Formula & Space group & System & Functional & Result \\
\hline
MgZrRhZn & F-43m & (110) surface, 6.8 Å film & DFT (PBEsol) & density of states within about 0.2 eV of the Fermi energy 0.793 states/eV per atom \\
TiInSeS & R3m & in the ZrInSeS lattice & BEEF-vdW & density of states within about 0.2 eV of the Fermi energy 0.901 states/eV per atom; average v$_{F}$ 2.594 10⁵ m/s \\